Task: estimate the r2SCAN result for NpPbRbO6 (space group Imma).
Answer: unit cell volume (Z = 4) 665.3 Å³

Task: estimate the CHGNet 0.3.0 (machine-learned potential) result for TaSiCSn (space group P3m1).
Answer: unit cell volume (Z = 3) 204.9 Å³

Task: estimate the r²SCAN+U result for Mn4Sb2O9 (space group Pbcn).
Answer: unit cell volume (Z = 4) 717.0 Å³ and volume per atom 11.95 Å³

Task: estimate the PET-OMAD-S (machine-learned potential) result for Ta2WTiGe4Si4 (space group C222).
Answer: unit cell volume (24 atoms) 353.1 Å³ and volume per atom 14.71 Å³

Task: estimate the HSEsol result for matlockite-type barium fluorochloride.
Answer: unit cell volume 135.2 Å³ and number of formula units Z 2

Task: estimate the r²SCAN+rVV10 result for ZnAgKTe2 (space group Cmme).
Answer: unit cell volume (Z = 4) 575.8 Å³

Task: estimate the SevenNet-0 (machine-learned potential) result for Al9Ru2 (space group P2_1/c).
Answer: unit cell volume (Z = 2) 360.5 Å³ and volume per atom 16.39 Å³

Q: What does PBE+D4 give for Se2S (space group C2)?
A: The unit cell volume (Z = 2) is 141.1 Å³.